First-principles data

Ba2Ag6Zn3 [P-62m] / r2SCAN / imaginary dielectric function ε2 (interband only) at 3 eV: 5.1 / imaginary dielectric function ε2 (interband only) at 5 eV: 3.9
scheelite-type yttrium orthovanadate, uniaxial [001] strain of +1% / PBEsol / lowest ω_opt(Γ) (< 0 if imaginary): 146.4 1/cm / relative permittivity εr (electronic contribution, averaged over directions): 5.047 / n_avg (long-wavelength limit, mean over directions): 2.247 / optical birefringence (extraordinary minus ordinary): -0.100 [experiment: unstrained YVO4 (I41/amd): size of the birefringence = 0.2225 (single crystal, at 633 nm, 298 K); unstrained YVO4 (tetragonal, I41/amd): refractive index = 2.1 (single crystal, average index)]
La4PSe3 [Cmmm] / r2SCAN+rVV10 / C44: 24.8 GPa / C55: 81.3 GPa / C66: 24.5 GPa
intermetallic MgGaSn2 [P4/mmm] / r2SCAN / ħω_p (intraband, unscreened): 9.12 eV / lowest of the three principal unscreened plasma energies: 7.70 eV / lowest volume plasmon energy Ep: 13.11 eV / plasmonic quality factor −ε1/ε2 at 633 nm: 1.3 / αs (opaque sample): 16 % / visible light transmission (VLT) through a 10 nm film: 11 %